First-principles data

Hf$_{2}$Se$_{3}$S [#164]
functional: r²SCAN+rVV10
bulk modulus: 36 GPa

TaZn$_{2}$LaBa$_{2}$O$_{8}$ [#123]
functional: DFT (r2SCAN)
bulk modulus: 148 GPa

ZnHg$_{2}$Cd$_{2}$S$_{5}$ [#44]
functional: Stillinger-Weber (force field)
bulk modulus: 69 GPa

B2 ZnTm
functional: vdW-DF2
bulk modulus: 58 GPa
lab value: bulk modulus = 70.7 GPa (300 K)

SmAsS [Pnma]
functional: DFT (r2SCAN)
bulk modulus: 86 GPa

IrRh$_{5}$ [#65]
functional: DFT (r2SCAN)
bulk modulus: 298 GPa

ZnMnSi [P4/nmm]
functional: SevenNet-0 (machine-learned potential)
remark: not the ground state
bulk modulus: 96 GPa

PtCo$_{5}$Sc$_{6}$ [#65]
functional: DFT (r2SCAN)
bulk modulus: 108 GPa

K2ScF5 [P4/mmm]
functional: PET-MAD-S 1.6 (machine-learned potential)
bulk modulus: 26 GPa

PtNa$_{2}$I$_{4}$Br$_{2}$ [#2]
functional: rVV10
bulk modulus: 18 GPa

InPtTe [#61]
functional: r²SCAN+rVV10
bulk modulus: 102 GPa

Pt$_{5}$S [#12]
functional: DFT (r2SCAN)
bulk modulus: 213 GPa

Y3PdNiCuAl3 [P-6]
functional: DFT (PBEsol)
bulk modulus: 97 GPa

VTaSi$_{4}$ [#129], (2,2) superlattice
functional: MACE-MPA-0 (machine-learned potential)
bulk modulus: 201 GPa

ZnIrZr$_{2}$ [#38]
functional: DFT (r2SCAN)
bulk modulus: 150 GPa

InBi$_{2}$Te$_{4}$ [#166]
functional: r²SCAN+rVV10
bulk modulus: 33 GPa